Calculated properties

crystal & space group & method & unit cell volume [Å³] & number of atoms in the cell \\
\hline
triclinic MgBi$_4$O$_8$ & P$\bar{1}$, triclinic & HSE06 & 198.1 & 13 \\